With strained cells' levels (r²SCAN, without spin-orbit coupling), we obtain for FeSi₄P₄ (space group P1) a valence-band deformation potential of 1.5 eV.
With strained cells' levels (r²SCAN, without spin-orbit coupling), we obtain for tetradymite-type Bi2Te2Se (space group R-3m) (temperature: 300, bands: hse06, carriers: holes, doping: 19) a valence-band deformation potential of 4.5 eV.